Computed values

formula & space group & method & ΔE_f [eV per atom] \\
\hline
HgIn4Br4 & C2/m, #12 & r2SCAN+rVV10 & -0.57 \\